r²SCAN predicts that Ge4 Pd5 Rh4 (I4/m, #87) has an energy width ΔE of the hyperbolic window of 0.00 eV and an avg. Im ε_inter for λ from 800 to 2500 nm of 44.
r²SCAN gives Hf4Zr3 (P63/m) an energy width ΔE of the hyperbolic window of 0.00 eV and an avg. Im ε_inter for λ from 800 to 2500 nm of 36.
r²SCAN predicts that Th1 Tl1 (Pbcm, #57) has an energy width ΔE of the hyperbolic window of 0.00 eV and an avg. Im ε_inter for λ from 800 to 2500 nm of 45.
r²SCAN predicts that Ge1 Pd1 Sr1 (I4_1md, #109) has an energy width ΔE of the hyperbolic window of 0.00 eV and an avg. Im ε_inter for λ from 800 to 2500 nm of 39.
r²SCAN gives MgZnAl4 (Pmmm) an energy width ΔE of the hyperbolic window of 0.00 eV and an avg. Im ε_inter for λ from 800 to 2500 nm of 59.
r²SCAN gives BaZn2Ga6 (P4/mmm) an energy width ΔE of the hyperbolic window of 0.26 eV and an avg. Im ε_inter for λ from 800 to 2500 nm of 47.
r²SCAN gives In19 Mg1 (P4/mmm, #123) an energy width ΔE of the hyperbolic window of 0.00 eV and an avg. Im ε_inter for λ from 800 to 2500 nm of 58.
r²SCAN predicts that Ca2Ni4SbAs3 (P-4m2) has an energy width ΔE of the hyperbolic window of 0.00 eV and an avg. Im ε_inter for λ from 800 to 2500 nm of 30.
r²SCAN predicts that Co1 Fe1 Hf1 (Imma, #74) has an energy width ΔE of the hyperbolic window of 0.00 eV and an avg. Im ε_inter for λ from 800 to 2500 nm of 38.
r²SCAN gives Au1 Cu3 Ga4 Sr2 (P-4m2, #115) an energy width ΔE of the hyperbolic window of 0.00 eV and an avg. Im ε_inter for λ from 800 to 2500 nm of 36.
r²SCAN predicts that Pt2 Si2 Sr3 (Immm, #71) has an energy width ΔE of the hyperbolic window of 0.77 eV and an avg. Im ε_inter for λ from 800 to 2500 nm of 31.
r²SCAN predicts that Al1 In8 Mg2 (P4/mmm, #123) has an energy width ΔE of the hyperbolic window of 0.00 eV and an avg. Im ε_inter for λ from 800 to 2500 nm of 81.